MS2 predicts that KGeSb (P6_3mc, No. 186) has a unit cell volume of 190.3 Å³ and a number of atoms in the cell of 6.

HISS predicts that Co2ZnSi (Cmmm) has a unit cell volume of 84.28 Å³ and a number of atoms in the cell of 8.

DFT-PBEsol gives ScGe2 (Cmcm, No. 63) a unit cell volume of 213.2 Å³ and a number of atoms in the cell of 12.

WC predicts that layered antiperovskite Li7O2Br3 has a unit cell volume (Z = 2) of 335.0 Å³.